DFT results

DFT (r2SCAN) gives triclinic Ba₂SrCaSe₃S in P1, no. 1 a unit cell volume of 505.8 Å³, a number of formula units Z of 2 and a volume per atom of 31.61 Å³.

r2SCAN+rVV10 gives rhombohedral InAsTe₃ in R3m, no. 160 a conventional cell volume (hexagonal axes) of 488.9 Å³, a number of formula units Z of 3 and a volume per atom of 32.59 Å³.

vdW-DF3-opt1 gives tetragonal PrMo₂Si₂C in P4/mmm, no. 123 a unit-cell volume of 96.24 Å³ and a number of atoms in the cell of 6.

PET-OMat-S (machine-learned potential) predicts that hexagonal KBC in P6̄m2, no. 187 has a conventional cell volume of 35.07 Å³ and a number of atoms in the cell of 3.

DFT (r2SCAN) predicts that rhombohedral InAlTe₃ in R32, no. 155 has a unit cell volume (hexagonal axes, Z = 6) of 895.6 Å³.

DFT (r2SCAN) gives triclinic Cs₄Ba₄Ni₁₁Cu₅SiAs₁₅ in P1, no. 1 a conventional cell volume of 880.8 Å³, a number of formula units Z of 1 and a volume per atom of 22.02 Å³.

DFT (r2SCAN) gives monoclinic YZr₂N₃ in C2/m, no. 12 a cell volume V (24 atoms) of 306.2 Å³ and a volume per atom of 12.76 Å³.

rSCAN gives trigonal Ta₂C in P3̄1m, no. 162 a unit cell volume (Z = 3) of 124.1 Å³.

MACE-MPA-0 (machine-learned potential) gives triclinic Cs₂AlGaC₄O₁₂ in P1̄, no. 2 a cell volume V of 279.1 Å³ and a number of formula units Z of 1.

DFT (r2SCAN) gives orthorhombic La₂AlSi₃ in Imm2, no. 44 a unit cell volume (12 atoms) of 268.9 Å³.

r2SCAN+U predicts that tetragonal Rb₂KMnF₆ in I4/mmm, no. 139 has a cell volume (Z = 2) of 348.4 Å³.

PET-MAD-S 1.6 (machine-learned potential) predicts that rhombohedral V₃Cr₃Sb₂ in R32, no. 155 has a conventional cell volume (hexagonal axes) of 336.4 Å³, a number of atoms in the cell of 24 and a volume per atom of 14.02 Å³.

DFT (r2SCAN) predicts that rhombohedral Y₄Ti₃O₁₂ in R3̄, no. 148 has a volume of the conventional unit cell (hexagonal axes) of 646.1 Å³ and a number of formula units Z of 3.

DFT-PBE predicts that NbAs in I41md has a unit cell volume of 142.1 Å³ and a number of atoms in the cell of 8.

DFT-PBEsol gives Hf4GaGe in I422 a volume of the unit cell (12 atoms) of 227.4 Å³ and a volume per atom of 18.95 Å³.

DFT (r2SCAN) predicts that monoclinic Ga₂NAs in Cm, no. 8 has a unit cell volume (Z = 6) of 397.1 Å³.

DFT-PBEsol gives Fe2W in P63/mmc (remark: doubtful) a unit cell volume of 142.5 Å³ and a number of atoms in the cell of 12.

DFT-PBEsol gives Hf3NbAg4Ge8 in I4mm a cell volume V of 545.9 Å³, a number of formula units Z of 2 and a volume per atom of 17.06 Å³.

DFT-PBEsol gives CuAuSn in I4/mmm a conventional cell volume (Z = 4) of 213.7 Å³.

PET-OMat-S (machine-learned potential) predicts that cubic MgZn₃Te₄ in P4̄3m, no. 215 has a unit cell volume of 246.3 Å³ and a number of formula units Z of 1.

r2SCAN+rVV10 predicts that hexagonal InAlO₃ in P6₃/mmc, no. 194 has a unit cell volume of 108.0 Å³, a number of atoms in the cell of 10 and a volume per atom of 10.80 Å³.

optB88-vdW predicts that WHf3Te8 in P-6m2 has a cell volume V (12 atoms) of 368.1 Å³.

rVV10 gives rhombohedral Ta₃CN₂ in R32, no. 155 a unit cell volume (hexagonal axes) of 204.3 Å³ and a number of atoms in the cell of 18.

MS2 predicts that hexagonal W₃Te₄ in P6₃/m, no. 176 has a unit cell volume (Z = 2) of 321.2 Å³ and a volume per atom of 22.94 Å³.

r2SCAN+D4 predicts that orthorhombic CuCl₂ in Pnnm, no. 58 has a cell volume (Z = 2) of 129.4 Å³.

DFT (r2SCAN) predicts that monoclinic Cu₂CdSiS₃Se in Cm, no. 8 has a cell volume V of 317.8 Å³ and a number of formula units Z of 2.

DFT (r2SCAN) predicts that KN3 in C2/m has a unit-cell volume (8 atoms) of 162.6 Å³.

DFT-PBE predicts that zincblende MgTe has a unit-cell volume of 275.4 Å³ and a number of formula units Z of 4.

DFT (r2SCAN) gives tetragonal TiSiO₄ in I4̄, no. 82 a conventional cell volume (Z = 2) of 239.2 Å³.

PET-OMAD-S (machine-learned potential) gives tetragonal Ti₂Mo in I4/mmm, no. 139 a unit cell volume of 95.32 Å³ and a number of atoms in the cell of 6.

DFT-PBE predicts that millerite (NiS) in R3m has a unit cell volume (hexagonal axes, Z = 9) of 250.4 Å³.

MACE-MPA-0 (machine-learned potential) predicts that AgAlO2 in Pna21 has a conventional cell volume (16 atoms) of 212.3 Å³ and a volume per atom of 13.27 Å³.